{"formula": "ceria (CeO2)", "sg": "Fm-3m", "case": "interstitial Zn", "xc": "DD-RSH-CAM", "remark": "further charges may be stable", "emission peak if radiative (hole capture at charge +1) [eV]": 2.43, "emission width at 300 K (hole capture at charge +1) [eV]": 0.60}